{"compound": "tetragonal ScLiK2I2Br4", "space_group": "I4/m, #87", "system": "-1.5% equibiaxial strain in (110)", "method": "DFT (PBEsol)", "wavenumber of the lowest-lying optical phonon at the Brillouin zone centre (negative if imaginary) [cm-1]": 15.26, "mean electronic dielectric constant ε∞": 3.947, "mean long-wavelength refractive index": 1.987}
{"compound": "tetragonal MoNb7W4", "space_group": "I4/mmm, #139", "method": "hybrid DFT (HSE06)", "wavenumber of the lowest-lying optical phonon at the Brillouin zone centre (negative if imaginary) [cm-1]": 59.41}
{"compound": "YScAg2", "space_group": "Fm-3m", "method": "DFT (r2SCAN)", "wavenumber of the lowest-lying optical phonon at the Brillouin zone centre (negative if imaginary) [cm-1]": 64.02}
{"compound": "1T-TaTe2", "space_group": "P-3m1", "method": "rVV10", "wavenumber of the lowest-lying optical phonon at the Brillouin zone centre (negative if imaginary) [cm-1]": 106.9}
{"compound": "HfGaAl2", "space_group": "I4/mmm", "method": "hybrid DFT (HSE06)", "wavenumber of the lowest-lying optical phonon at the Brillouin zone centre (negative if imaginary) [cm-1]": 80.28}
{"compound": "trigonal Li4Se3S", "space_group": "P3m1, #156", "method": "DFT (PBEsol)", "wavenumber of the lowest-lying optical phonon at the Brillouin zone centre (negative if imaginary) [cm-1]": 19.28}
{"compound": "tetragonal Ta3S2", "space_group": "I4/mmm, #139", "method": "r²SCAN+D3(BJ)", "wavenumber of the lowest-lying optical phonon at the Brillouin zone centre (negative if imaginary) [cm-1]": 63.69}
{"compound": "monoclinic CoBaS2O8", "space_group": "C2/m, #12", "method": "DFT (r2SCAN)", "wavenumber of the lowest-lying optical phonon at the Brillouin zone centre (negative if imaginary) [cm-1]": -353.2}